DFT results

According to vdW-DF-cx, KAu in Fm-3m has a unit cell volume of 291.8 Å³ and a number of formula units Z of 4.

According to GGA-PBEsol, TaTi2Mo5 in Fmmm has a unit cell volume of 496.9 Å³ and a number of atoms in the cell of 32.

According to DFT-LDA, YBiTe3 in R3m has a unit cell volume (hexagonal axes, 15 atoms) of 478.6 Å³.

According to r2SCAN meta-GGA, Ba2Pd3PtSn4 in P-4m2 has a unit cell volume (10 atoms) of 245.0 Å³.

At the r2SCAN meta-GGA level, MnFe4Ge3 in Pm shows a unit cell volume (Z = 2) of 209.0 Å³ and a volume per atom of 13.06 Å³.

At the HSE06 hybrid DFT level, HfNb2WSi2 in Fmm2 shows a unit cell volume (24 atoms) of 388.3 Å³ and a volume per atom of 16.18 Å³.

According to r2SCAN meta-GGA, KCuPdF6 in Pmmm has a unit cell volume (Z = 1) of 128.5 Å³ and a volume per atom of 14.28 Å³.

According to r2SCAN meta-GGA, TlBi3V2O10 in P1 has a unit cell volume (Z = 1) of 259.4 Å³.